DFT-HSE06 run on scheelite zirconium orthogermanate finished: formation energy from the elements = -2.66 eV/atom
r2SCAN+rVV10 run on Ge31TcTe8Se24 (R3m) finished: formation energy from the elements = -0.11 eV/atom